Calculations on the gold vanadium oxide AuV2O6 (C2/c, No. 15) with r2SCAN+U yield an average volume per atom of 14.4 Å^3/atom.
With hybrid DFT (HSE06), we obtain for an O self-interstitial in LaSb3O9 (Cmcm, No. 63) a (+/2+) defect level above the top of the valence band of 0.78 eV, a (+/2+) defect level below the bottom of the conduction band of 2.73 eV, a (0/+) defect level above the top of the valence band of 1.69 eV, a (0/+) defect level below the bottom of the conduction band of 1.82 eV, a (2−/0) defect level above the top of the valence band of 2.69 eV and a (2−/0) defect level below the bottom of the conduction band of 0.82 eV.
Calculations on C15H14CoN2O4 (P-1, No. 2) with r2SCAN+rVV10 yield a bulk-to-shear modulus ratio of 2.12, a v_l of 4.52 km/s, a transverse sound velocity of 2.43 km/s, a mean acoustic wave velocity of 2.72 km/s, a θ_Debye of 383 K and a κ_L,min of 1.2 W/(m K).
Calculations on Co3Hf on amorphous ZrO2 with DFT (r2SCAN) (remark: a learned potential made the glass) yield an electrode work function (WF) after interface cleavage of 3.924 eV and a rigid work of separation of 3.070 J m⁻².